Within PBEsol+DMFT, Mn substituting for Ge in Cu2ZnGeTe4 (I-4) (1 in 4) is found to have a largest lasting moment of a d shell in the paramagnet of 4.658 μB and a largest instantaneous moment of a d shell of 4.700 μB. Within PBEsol+DMFT, TiCo8 (I4/mmm) is found to have a largest lasting moment of a d shell in the paramagnet of 0.566 μB, a largest instantaneous moment of a d shell of 1.609 μB and a mass enhancement of the quasiparticles of 1.877. Cobalt substituting for nickel (Co_Ni) in cubic Mn-Ni-Zn compound MnNi₂Zn (Fm3̄m) (1 out of 16) was studied in PBEsol+DMFT, where its largest lasting moment of a d shell in the paramagnet equals 3.448 μB and its largest instantaneous moment of a d shell equals 3.606 μB. trigonal NbW₃Se₇Te (P3m1) was studied in PBEsol+DMFT, where its largest lasting moment of a d shell in the paramagnet equals 0.302 μB, its largest instantaneous moment of a d shell equals 1.736 μB and its mass enhancement of the quasiparticles equals 1.142. monoclinic Fe-Pt compound Fe₂Pt (C2/m) was studied in PBEsol+DMFT, where its largest lasting moment of a d shell in the paramagnet equals 2.516 μB and its largest instantaneous moment of a d shell equals 2.763 μB. ThCr2Si2-type LaNi₂As₂ (+0.75% (001) biaxial strain) was studied in PBEsol+DMFT, where its largest lasting moment of a d shell in the paramagnet equals 0.036 μB, its largest instantaneous moment of a d shell equals 0.974 μB and its mass enhancement of the quasiparticles equals 1.204. Within PBEsol+DMFT, trigonal Ni-Ag-Al compound NiAg₄Al₅ (P3m1) is found to have a largest lasting moment of a d shell in the paramagnet of 0.052 μB, a largest instantaneous moment of a d shell of 0.928 μB and a mass enhancement of the quasiparticles of 1.038. cubic FeBiO₃ (iron bismuth oxide) (Pm3̄m) was studied in PBEsol+DMFT (remark: not the ground state), where its largest lasting moment of a d shell in the paramagnet equals 4.540 μB and its largest instantaneous moment of a d shell equals 4.584 μB.